Simulation summary

Task: estimate the r2SCAN with HSE06 band edges result for V2Ga5 on AlP(001) (remark: this method failed its lab check).
Answer: n-type barrier height 0.64 eV and p-type barrier height 1.62 eV

Task: estimate the r2SCAN with hybrid band edges result for amorphous B0.5Si0.5O0.7N0.7 on 4H-SiC (remark: a learned potential made the glass; this method failed a lab check: barrier for electrons).
Answer: electron barrier height 2.837 eV

Task: estimate the r2SCAN+rVV10 with HSE06 band edges result for I4/mcm CuAl2(211) on I-42d CuPN2(110) (remark: this method failed a lab check: a barrier's change between two metals on one substrate).
Answer: n-type barrier height 2.03 eV and p-type barrier height 1.26 eV

Q: What does r2SCAN with HSE06 band edges give for the VSb₂/Si(111) interface (remark: this method failed its lab check)?
A: The n-type barrier height is 0.57 eV and the p-type barrier height is 0.55 eV.

Task: estimate the r2SCAN+rVV10 with HSE06 band edges result for HoHg(110) on AlF₃(011̄2) (remark: this method failed a lab check: a barrier's change between two metals on one substrate; 4f levels left out).
Answer: n-type barrier height 2.34 eV and p-type barrier height 8.40 eV

Task: estimate the r2SCAN+rVV10 with HSE06 band edges result for monolayer α-In₂Se₃ (octahedral In down) on a Ni(100) electrode (remark: the sheet didn't stay whole; this method failed a lab check: a barrier's change between two contacts, against spectra).
Answer: n-type barrier height 0.0342 eV and p-type barrier height 1.50 eV

Q: What does r2SCAN with HSE06 band edges give for the NbSi₂/CdS(101̄0) interface (remark: this method failed a lab check: a barrier's change between two contacts on one III–V crystal; this method failed a lab check: a barrier's change between two nitrides or other such compounds on Si or Ge)?
A: The n-type barrier height is 0.0714 eV and the p-type barrier height is 2.09 eV.

Q: What does r2SCAN+rVV10 with HSE06 band edges give for Sb(0001) on NaScO₂(101̄4) (remark: this method failed a lab check: a barrier's change between two metals on one substrate)?
A: The n-type barrier height is 3.88 eV and the p-type barrier height is 1.91 eV.

Q: What does r2SCAN with HSE06 band edges give for the Ni₃Si/diamond(111) interface (remark: this method failed its lab check)?
A: The n-type barrier height is 4.80 eV and the p-type barrier height is 0.50 eV.

Q: What does r2SCAN+rVV10 with HSE06 band edges give for Bi(0001) on SiC₂N₄(111) (remark: this method failed a lab check: a barrier's change between two metals on one substrate)?
A: The n-type barrier height is 3.21 eV and the p-type barrier height is 2.35 eV.

Q: What does r2SCAN+rVV10 with HSE06 band edges give for Sc₅Si₃(101̄0) on hexagonal Si₃N₄(101̄0) (remark: this method failed a lab check: a barrier's change between two metals on one substrate)?
A: The n-type barrier height is 3.05 eV and the p-type barrier height is 2.74 eV.

Task: estimate the r2SCAN+rVV10 with HSE06 band edges result for SrTl(100) on rhombohedral GeTe(112̄0) (remark: this method failed a lab check: a barrier's change between two metals on one substrate).
Answer: n-type barrier height 0.457 eV